Formula & Space group & Functional & Remark & Result \\
\hline
Li5HfNAs2 & P4/mmm & TPSS & - & cell volume 135.6 Å³; number of formula units Z 1 \\
Cs2Cd2SnTe4 & C2/m & DFT-PBEsol & - & cell volume (18 atoms) 662.6 Å³ \\
Ti5Ru4Al & P4/mmm & MACE-MPA-0 (machine-learned potential) & - & cell volume 148.6 Å³; number of formula units Z 1; volume per atom 14.86 Å³ \\
CS2 & Pbcn & SevenNet-0+D3(BJ) (machine-learned potential) & - & cell volume (Z = 4) 347.0 Å³; volume per atom 28.91 Å³ \\
Mo6PtCu & Pm-3 & EAM (force field) & - & cell volume (Z = 1) 125.8 Å³; volume per atom 15.73 Å³ \\
HF3 & P21/m & rev-vdW-DF2 & doubtful & cell volume (Z = 2) 95.63 Å³ \\
Ba2CuAl4Si3 & P-4m2 & DFT-r2SCAN & - & cell volume (Z = 1) 213.2 Å³; volume per atom 21.32 Å³ \\
Sr6ZrO8 & Fm-3m & DFT-PBEsol & - & cell volume (Z = 4) 1028 Å³; volume per atom 17.14 Å³ \\